Simulation summary

Calculations on In2GeI8 (#12) with r²SCAN+rVV10 yield a mass that the first step gives off as I of 19.3 %.